DFT results

hexagonal FeGe (space group P6/mmm); vdW-DF-cx; unit cell volume: 85.12 Å³; number of atoms in the cell: 6
Pt2AgZn (space group Pmm2); DFT-r2SCAN; unit cell volume: 61.29 Å³; number of atoms in the cell: 4
Ge1 La1 P2 (space group #11); r²SCAN+rVV10; unit cell volume: 358.7 Å³; number of formula units Z: 4
Ge2 Ni3 Zn3 (space group #6); DFT-PBEsol; unit cell volume: 99.89 Å³; number of atoms in the cell: 8
Al1 Ga2 Sb3 (space group #9); DFT-PBE; unit cell volume (Z = 4): 718.8 Å³
Cs4NaPb(N3)S3 (space group P1); DFT-r2SCAN; unit cell volume (Z = 1): 378.7 Å³
calcium tetraborate (CaB₄O₇) (space group #14); PET-MAD (a learned potential that was trained on r²SCAN), at its own relaxed structure and not DFT's; unit cell volume (96 atoms): 951.4 Å³; volume per atom: 9.910 Å³
cristobalite-like germanium diselenide (space group #122); HSEsol; unit cell volume: 324.4 Å³; number of formula units Z: 4; volume per atom: 27.03 Å³